First-principles data

r²SCAN+rVV10 shifted to the HSE06 gap run on In4IBrCl2 (P2/m) finished: calculated onset above band gap = 0.21 eV, onset of direct absorption at 10 per μm = 2.84 eV, direct absorption at 589 nm = 5.4 per μm, efficiency of an ideal solar cell 0.5 μm thick by direct absorption = 27.5 %
r²SCAN+U+rVV10 shifted to the HSE06 gap run on Ti3SeBr7 (P3) finished: calculated onset above band gap = 0.10 eV, onset of direct absorption at 10 per μm = 2.52 eV, direct absorption at 589 nm = 0.00 per μm, efficiency of an ideal solar cell 0.5 μm thick by direct absorption = 13.7 %